Computed values

compound, symmetry, functional, result
SrBa3Ge2O8, Amm2, r²SCAN, cell volume 404.5 Å³; number of formula units Z 2; volume per atom 14.45 Å³
Os12W2CrNb, P3m1, SG4, volume of the conventional unit cell (16 atoms) 226.8 Å³
BiBaSe2F, P4/nmm, SevenNet-l3i5 (machine-learned potential), conventional cell volume 279.9 Å³; number of formula units Z 2; volume per atom 27.99 Å³
ThB12, Fm-3m, PET-OMat-S (machine-learned potential), unit-cell volume (Z = 4) 438.1 Å³
Mg2SSe, P3m1, SevenNet-0 (machine-learned potential), volume of the unit cell 300.1 Å³; number of atoms in the cell 12
WZrS4, P-6m2, PBE+D3(BJ), unit-cell volume (Z = 1) 115.7 Å³
SnTiS4, Imma, GGA-PBEsol, unit cell volume (Z = 4) 508.5 Å³
Ag2HgSiSTe3, Cm, PET-OMAD-S (machine-learned potential), unit cell volume 450.7 Å³; number of atoms in the cell 16; volume per atom 28.17 Å³